Compound, Symmetry, System, Theory, Result
Sr₂LaAgSe₄, P2/m, -, r2SCAN+rVV10, centroid of the occupied Se 4p PDOS (E_VBM = 0) -2.06 eV
BiInO₃, R3c, valence-band holes, HSE06 + spin-orbit coupling, Seebeck coefficient S at room temperature and doping concentration 1e+18 cm⁻³ 768 uV/K; Seebeck coefficient S at room temperature and doping concentration 1e+19 cm⁻³ 570 uV/K; Seebeck coefficient S at room temperature and doping concentration 1e+20 cm⁻³ 372 uV/K; Seebeck coefficient S at room temperature and doping concentration 1e+21 cm⁻³ 175 uV/K